First-principles data

Sn2SiGeS4Se4 (P-1) / HSE06+D3 / unit cell volume: 279.4 Å³ / number of formula units Z: 1
SiO2 (P6322) / Vashishta (force field) / cell volume V (12 atoms): 181.8 Å³
ScGaN2 (R-3m) / PET-OMat-S (machine-learned potential) / unit-cell volume (hexagonal axes): 128.1 Å³ / number of atoms in the cell: 12 / volume per atom: 10.67 Å³
TcRh3 (P-3m1) / r2SCAN / unit cell volume (Z = 2): 110.7 Å³ / volume per atom: 13.84 Å³
MgSnS3 (P1) / AM05 / unit cell volume (Z = 2): 223.3 Å³
SrAlSbO4 (P2_1/c) / r2SCAN / conventional cell volume: 418.0 Å³ / number of atoms in the cell: 28 / volume per atom: 14.93 Å³
Al2Sn4O11 (P-1) / HSE06+D3(BJ) / unit cell volume (Z = 1): 207.4 Å³
BaSrCaMoO6 (F-43m) / HSE06 / volume of the unit cell (Z = 4): 572.9 Å³
ZrNiAl-type ScRuSi / r2SCAN+rVV10 / conventional cell volume: 137.2 Å³ / number of atoms in the cell: 9
CdHfSi2O7 (C2) / LAK / unit cell volume (22 atoms): 271.6 Å³
CaYAlO4 (Cmc21) / r2SCAN / volume of the unit cell: 314.7 Å³ / number of atoms in the cell: 28
C8H6N2O2Te4 (P-1) / rVV10 / volume of the conventional unit cell: 322.1 Å³ / number of atoms in the cell: 22
Sc2GaAs (Cmcm) / r2SCAN+rVV10 / volume of the conventional unit cell (16 atoms): 322.9 Å³
carbon (Fmmm) / optB88-vdW / volume of the unit cell: 70.52 Å³ / number of atoms in the cell: 8
GeAs2O7 (Pnn2) / r2SCAN+rVV10 / unit cell volume (Z = 2): 254.0 Å³
ScBa2TaO6 (Pmm2) / PBE / unit-cell volume (10 atoms): 144.0 Å³